Calculated properties

Crystal & Space group & Case & Theory & Remark & Result \\
\hline
Bi$_{3}$LaTe$_{6}$ & R3m & - & r2SCAN+rVV10 & without LO-TO splitting & top zone-centre optical mode 161 cm^-1 \\
cubic pyrochlore yttrium pyrogermanate & - & germanium vacancy & r2SCAN with HSE06 band edges & - & zero-phonon line for electron capture in charge state -3 2.52 eV; relaxation energy for electron capture in charge state -3 1.17 eV; average phonon energy ⟨ħω⟩ for electron trapping at a defect of charge -3 56 meV; lower bound to the Huang-Rhys S factor for electron capture at a centre in charge state -3 20.7; configuration-coordinate crossing-point barrier for electron capture by the -3 charge state 0.39 eV; vertical emission energy for radiative electron capture by the -3 state 1.35 eV \\
N$_{4}$Sc$_{4}$Ti & I4/m & - & r2SCAN+DMFT at 600 K with a fixed double counting & - & minimum of the magnetic-ion character at the VBM and at the CBM (DMFT, 0 if gapless or if the gap is set by a wide band) 0.00 % \\
Bi$_{2}$In$_{4}$Mn$_{3}$Te$_{8}$Zn$_{2}$ & Pmm2 & - & r2SCAN+rVV10 & - & magnetisation with non-collinear order allowed 0.02 T; ΔE = E(FM) − E(lowest order, noncollinear included) 74 meV per magnetic atom \\